Formula	Symmetry	Theory	Volume [Å^3/atom]
Sr3Se2I2	C2/m, monoclinic	r²SCAN+rVV10	38
Pt3SeS5	R3, rhombohedral	optB88-vdW	20
InLiRbCsH6	P3m1, trigonal	r²SCAN	17